Calculated properties

Calculations on trigonal LiCrSe$_2$ (space group P-3m1) with DFT (r2SCAN) yield a density of 4.88 g/cm^3, a signed distance to the hull of all other phases (positive above) of -61 meV/atom and an E$_{coh}$ per atom of 3.65 eV/atom.
With DFT (r2SCAN), we obtain for orthorhombic ZrCuAl$_2$ (space group Cmcm) a density of 5.35 g/cm^3, a signed distance to the hull of all other phases (positive above) of 77 meV/atom, an E$_{coh}$ per atom of 4.64 eV/atom and a density of states at the Fermi level of 0.68 per eV per atom.
With DFT (r2SCAN), we obtain for orthorhombic LiGa$_2$ (space group Imma) a density of 4.73 g/cm^3, an E$_{coh}$ per atom of 2.69 eV/atom and a density of states at the Fermi level of 0.21 per eV per atom.
Calculations on monoclinic Hg$_2$Zn$_2$(SO$_4$)$_3$ (space group C2/c) with r²SCAN+rVV10 yield a density of 5.07 g/cm^3, a signed distance to the hull of all other phases (positive above) of 50 meV/atom and an E$_{coh}$ per atom of 3.91 eV/atom.
Calculations on orthorhombic CePtSi$_2$ (space group Cmcm) with DFT-PBE yield a density of 8.59 g/cm^3, a signed distance to the hull of all other phases (positive above) of -36 meV/atom, an E$_{coh}$ per atom of 5.74 eV/atom and a density of states at the Fermi level of 1.17 per eV per atom.
With DFT (r2SCAN), we obtain for trigonal Li$_4$BeTeI$_4$ (space group P3m1) a density of 4.28 g/cm^3, a signed distance to the hull of all other phases (positive above) of 69 meV/atom and an E$_{coh}$ per atom of 2.88 eV/atom.
Calculations on tetragonal Ni$_6$IrCu (space group I4$_1$/amd) with DFT (r2SCAN) yield a density of 11.28 g/cm^3, a signed distance to the hull of all other phases (positive above) of 28 meV/atom, an E$_{coh}$ per atom of 4.84 eV/atom and a density of states at the Fermi level of 1.15 per eV per atom.
With DFT (r2SCAN), we obtain for orthorhombic Sr$_2$CuF$_6$ (space group Cmce) a density of 4.37 g/cm^3, a signed distance to the hull of all other phases (positive above) of 2 meV/atom and an E$_{coh}$ per atom of 4.87 eV/atom. When Sr2CuF6 (P-4b2) is measured, the density is 4.29 g/cm³ (powder, direct density measurement).
Calculations on tetragonal K$_2$AlF$_5$ (space group P4/mmm) with DFT (r2SCAN) yield a density of 2.59 g/cm^3, a signed distance to the hull of all other phases (positive above) of 10 meV/atom and an E$_{coh}$ per atom of 4.73 eV/atom. Experiment gives K2AlF5 (K2AlF5-2, orthorhombic Pbcn) a density of 2.959 g/cm³ (single crystal, 293 K, X-ray density, single-crystal X-ray diffraction).
Calculations on tetragonal BaMn$_3$O$_4$ (space group I-42m) with DFT (r2SCAN) yield a density of 5.25 g/cm^3, a signed distance to the hull of all other phases (positive above) of 94 meV/atom and an E$_{coh}$ per atom of 4.96 eV/atom.
Calculations on trigonal Ru$_2$Al$_2$Ge (space group P-3m1) with DFT (r2SCAN) yield a density of 7.10 g/cm^3, a signed distance to the hull of all other phases (positive above) of 217 meV/atom, an E$_{coh}$ per atom of 5.13 eV/atom and a density of states at the Fermi level of 0.47 per eV per atom.
Calculations on NaCdPO4 (space group Pnma) with r²SCAN+rVV10 yield a density of 4.35 g/cm^3, a signed distance to the hull of all other phases (positive above) of -30 meV/atom and an E$_{coh}$ per atom of 4.73 eV/atom.
Calculations on Cs2RuCl6 (space group Fm-3m) with r²SCAN+rVV10 yield a density of 3.72 g/cm^3, a signed distance to the hull of all other phases (positive above) of -99 meV/atom and an E$_{coh}$ per atom of 3.41 eV/atom.
With DFT (r2SCAN), we obtain for LuRh6SiAs3 (space group P-6m2) a density of 10.48 g/cm^3, a signed distance to the hull of all other phases (positive above) of -27 meV/atom, an E$_{coh}$ per atom of 5.41 eV/atom and a density of states at the Fermi level of 0.46 per eV per atom.
Calculations on Eu2PO3N (space group P-1) with r²SCAN+rVV10 yield a density of 6.85 g/cm^3, a signed distance to the hull of all other phases (positive above) of 72 meV/atom and an E$_{coh}$ per atom of 5.68 eV/atom.
Calculations on ReAuP4 (space group C2/m) (no spin) with DFT (r2SCAN) yield a density of 8.18 g/cm^3, an E$_{coh}$ per atom of 4.31 eV/atom and a density of states at the Fermi level of 0.022 per eV per atom.